r2SCAN shifted to the HSE06 gap run on Ba₂MgRe₂N₆ in R3̄m finished: refractive index at 589 nm (across c) = 2.58, refractive index at 589 nm (along c) = 2.27
r2SCAN shifted to the HSE06 gap + SOC run on Bi₆MgO₈(SO₄)₂ in C2 finished: refractive index at 589 nm (at 6° from a) = 2.06, refractive index at 589 nm (along b) = 2.15, refractive index at 589 nm (nearly perpendicular to the ab plane) = 2.21
r2SCAN shifted to the HSE06 gap run on RaGeN2 in Cmce finished: refractive index at 589 nm (along a) = 2.36, refractive index at 589 nm (along b) = 2.34, refractive index at 589 nm (along c) = 2.34
r2SCAN shifted to the HSE06 gap + SOC run on Rb₂KBiBr₆ in P2₁/c finished: refractive index at 589 nm (at 5° from a) = 1.99, refractive index at 589 nm (nearly perpendicular to the ab plane) = 1.99, refractive index at 589 nm (along b) = 2.00
r2SCAN shifted to the HSE06 gap run on CsLiZrS₃ in Cmcm finished: refractive index at 589 nm (along a) = 2.81, refractive index at 589 nm (along b) = 2.37, refractive index at 589 nm (along c) = 2.72
r2SCAN shifted to the HSE06 gap + SOC run on BiZrTaO₆ in P3̄1c finished: refractive index at 589 nm (across c) = 2.38, refractive index at 589 nm (along c) = 2.32
r2SCAN+U shifted to the HSE06 gap run on RbCr(SO₄)₂ in P3̄ finished: refractive index at 589 nm (across c) = 1.66, refractive index at 589 nm (along c) = 1.67
r2SCAN shifted to the HSE06 gap run on Na₂Mg₂O₃ in P2₁/c finished: refractive index at 589 nm (along b) = 1.63, refractive index at 589 nm (at 56° from c) = 1.64, refractive index at 589 nm (at 28° from a) = 1.65
r2SCAN+rVV10 shifted to the HSE06 gap run on NaPdCl₄ in P2₁/c finished: refractive index at 589 nm (at 5° from a) = 2.36, refractive index at 589 nm (nearly perpendicular to the ab plane) = 2.75, refractive index at 589 nm (at 5° from b) = 4.58
r2SCAN+U shifted to the HSE06 gap run on Co₂FePaO₆ in R3 finished: refractive index at 589 nm (across c) = 2.33, refractive index at 589 nm (along c) = 2.30
r2SCAN shifted to the HSE06 gap run on Cm3SbO7 in Cmcm finished: refractive index at 589 nm (along a) = 2.10, refractive index at 589 nm (along b) = 2.12, refractive index at 589 nm (along c) = 2.11
r2SCAN shifted to the HSE06 gap + SOC run on RhTe₆Cl₃ in R3̄c finished: refractive index at 589 nm (across c) = 3.89, refractive index at 589 nm (along c) = 4.27
r2SCAN+rVV10 shifted to the HSE06 gap run on CsThSe₂Cl in P2₁/m finished: refractive index at 589 nm (at 3° from a) = 2.06, refractive index at 589 nm (nearly perpendicular to the ab plane) = 2.18, refractive index at 589 nm (along b) = 2.36
r2SCAN+rVV10 shifted to the HSE06 gap run on GaHTe in Cm finished: refractive index at 589 nm (perpendicular to the ab plane) = 2.70, refractive index at 589 nm (along b) = 2.99, refractive index at 589 nm (along a) = 2.99
r2SCAN+rVV10 shifted to the HSE06 gap run on C₃₂H₂₆F₁₀N₂O₄ in P1̄ finished: refractive index at 589 nm (at 10° from a) = 1.53, refractive index at 589 nm (at 40° from b) = 1.77, refractive index at 589 nm (at 26° from c) = 1.84
r2SCAN+rVV10 shifted to the HSE06 gap run on C₅H₅NO₅S in P2₁2₁2₁ finished: refractive index at 589 nm (along a) = 1.62, refractive index at 589 nm (along b) = 1.71, refractive index at 589 nm (along c) = 1.60
r2SCAN shifted to the HSE06 gap run on Ca₂MgP₂ in Cmc2₁ finished: refractive index at 589 nm (along a) = 2.98, refractive index at 589 nm (along b) = 2.97, refractive index at 589 nm (along c) = 2.96
r2SCAN shifted to the HSE06 gap run on K2Sb(SO4)F3 in P212121 finished: refractive index at 589 nm (along a) = 1.62, refractive index at 589 nm (along b) = 1.58, refractive index at 589 nm (along c) = 1.62
r2SCAN+rVV10 shifted to the HSE06 gap run on Pu2OSeBr2 in Pmc21 finished: refractive index at 589 nm (along a) = 2.92, refractive index at 589 nm (along b) = 2.33, refractive index at 589 nm (along c) = 3.07
r2SCAN+U+rVV10 shifted to the HSE06 gap run on RbMnSbI₆ in P312 finished: refractive index at 589 nm (across c) = 2.49, refractive index at 589 nm (along c) = 2.36
r2SCAN+rVV10 shifted to the HSE06 gap run on GaSeI in Pca21 finished: refractive index at 589 nm (along a) = 2.43, refractive index at 589 nm (along b) = 2.54, refractive index at 589 nm (along c) = 2.54
r2SCAN+rVV10 shifted to the HSE06 gap run on Nb₃SeI₃Cl₄ in P3m1 finished: refractive index at 589 nm (across c) = 3.01, refractive index at 589 nm (along c) = 2.73
r2SCAN+U shifted to the HSE06 gap run on Ni₃O₄ in Cmmm finished: refractive index at 589 nm (along a) = 2.58, refractive index at 589 nm (along b) = 2.78, refractive index at 589 nm (along c) = 2.95
r2SCAN+U shifted to the HSE06 gap run on La₂ScVO₆ in P2₁/c finished: refractive index at 589 nm (at 47° from c) = 2.11, refractive index at 589 nm (along b) = 2.16, refractive index at 589 nm (at 12° from a) = 2.17
r2SCAN shifted to the HSE06 gap run on Rb₄NpPu₃O₈ in R3̄m finished: refractive index at 589 nm (across c) = 2.84, refractive index at 589 nm (along c) = 2.17
r2SCAN shifted to the HSE06 gap run on Rb₃TaF₇ in Cm finished: refractive index at 589 nm (along b) = 1.46, refractive index at 589 nm (at 8° from a) = 1.47, refractive index at 589 nm (nearly perpendicular to the ab plane) = 1.52
r2SCAN+rVV10 shifted to the HSE06 gap run on NaTl2GaBr4 in P2/m finished: refractive index at 589 nm (along b) = 2.34, refractive index at 589 nm (at 25° from a) = 2.34, refractive index at 589 nm (at 44° from c) = 2.37
r2SCAN shifted to the HSE06 gap run on Na2HoErS4 in P2/m finished: refractive index at 589 nm (perpendicular to the ab plane) = 2.22, refractive index at 589 nm (along a) = 2.36, refractive index at 589 nm (along b) = 2.36
r2SCAN shifted to the HSE06 gap run on AgAlSeS in I2₁2₁2₁ finished: refractive index at 589 nm (along a) = 2.47, refractive index at 589 nm (along b) = 2.50, refractive index at 589 nm (along c) = 2.44
r2SCAN+rVV10 shifted to the HSE06 gap run on TlHgInF₂ in P2₁/m finished: refractive index at 589 nm (nearly perpendicular to the bc plane) = 2.90, refractive index at 589 nm (along b) = 4.02, refractive index at 589 nm (at 6° from c) = 4.17
r2SCAN+rVV10 shifted to the HSE06 gap run on GaSe₂ in P1̄ finished: refractive index at 589 nm (at 25° from a) = 2.54, refractive index at 589 nm (at 30° from b) = 2.87, refractive index at 589 nm (at 54° from c) = 3.11
r2SCAN shifted to the HSE06 gap run on BaThWN₄ in P2₁/m finished: refractive index at 589 nm (nearly perpendicular to the ab plane) = 2.41, refractive index at 589 nm (along b) = 2.42, refractive index at 589 nm (at 5° from a) = 2.60